{"formula": "Pt3ZrLa2Si4", "sg": "No. 115", "xc": "r²SCAN", "imaginary part of the dielectric constant due to interband transitions at 3 eV": 11, "imaginary part of the dielectric constant due to interband transitions at 5 eV": 8.6}
{"formula": "PdAsS", "sg": "No. 198", "xc": "r²SCAN", "imaginary part of the dielectric constant due to interband transitions at 0.5 eV": 89, "imaginary part of the dielectric constant due to interband transitions at 0.75 eV": 27, "imaginary part of the dielectric constant due to interband transitions at 1 eV": 16, "imaginary part of the dielectric constant due to interband transitions at 1.25 eV": 16, "imaginary part of the dielectric constant due to interband transitions at 1.5 eV": 19, "imaginary part of the dielectric constant due to interband transitions at 2 eV": 13}
{"formula": "Zr2Sc", "sg": "No. 15", "xc": "r²SCAN", "imaginary part of the dielectric constant due to interband transitions at 3 eV": 14, "imaginary part of the dielectric constant due to interband transitions at 5 eV": 7.5}
{"formula": "Cs2Se3S2", "sg": "No. 12", "xc": "r2SCAN+rVV10", "imaginary part of the dielectric constant due to interband transitions at 3 eV": 4.0, "imaginary part of the dielectric constant due to interband transitions at 5 eV": 2.3}
{"formula": "Co3VNb2", "sg": "No. 194", "xc": "r²SCAN", "imaginary part of the dielectric constant due to interband transitions at 0.5 eV": 97, "imaginary part of the dielectric constant due to interband transitions at 0.75 eV": 65, "imaginary part of the dielectric constant due to interband transitions at 1 eV": 57, "imaginary part of the dielectric constant due to interband transitions at 1.25 eV": 48, "imaginary part of the dielectric constant due to interband transitions at 1.5 eV": 41, "imaginary part of the dielectric constant due to interband transitions at 2 eV": 34}
{"formula": "AlPdMg", "sg": "No. 74", "xc": "r²SCAN", "imaginary part of the dielectric constant due to interband transitions at 0.5 eV": 62, "imaginary part of the dielectric constant due to interband transitions at 0.75 eV": 44, "imaginary part of the dielectric constant due to interband transitions at 1 eV": 38, "imaginary part of the dielectric constant due to interband transitions at 1.25 eV": 26, "imaginary part of the dielectric constant due to interband transitions at 1.5 eV": 17, "imaginary part of the dielectric constant due to interband transitions at 2 eV": 18}
{"formula": "TlFr3As", "sg": "No. 63", "xc": "r2SCAN+rVV10", "imaginary part of the dielectric constant due to interband transitions at 0.5 eV": 4.3, "imaginary part of the dielectric constant due to interband transitions at 0.75 eV": 5.2, "imaginary part of the dielectric constant due to interband transitions at 1 eV": 5.2, "imaginary part of the dielectric constant due to interband transitions at 1.25 eV": 5.9, "imaginary part of the dielectric constant due to interband transitions at 1.5 eV": 6.5, "imaginary part of the dielectric constant due to interband transitions at 2 eV": 6.1}
{"formula": "Ba10Ge7O3", "sg": "P-6m2", "xc": "r²SCAN", "imaginary part of the dielectric constant due to interband transitions at 3 eV": 8.8, "imaginary part of the dielectric constant due to interband transitions at 5 eV": 6.5}